Calculated properties

compound, space group, functional, result
SnSSe, C2/m, MACE-MPA-0+D3(BJ) (machine-learned potential), volume of the unit cell (Z = 4) 285.4 Å³
Tl2LaMnBr8, P-1, r2SCAN+U+rVV10, volume of the conventional unit cell 386.5 Å³; number of atoms in the cell 12
YAu3As2, C2/m, PBEsol, unit-cell volume 479.8 Å³; number of formula units Z 4
Rb2TlI3, Immm, PBEsol, volume of the conventional unit cell (12 atoms) 549.0 Å³